{"formula": "K3Sb", "sg": "P63/mmc", "xc": "hybrid DFT (HSE06)", "conventional cell volume (Z = 2) [Å³]": 346.6}
{"formula": "orthorhombic InAlBSb₃", "sg": "Imm2", "xc": "DFT (r2SCAN)", "conventional cell volume [Å³]": 326.1, "number of atoms in the cell": 12}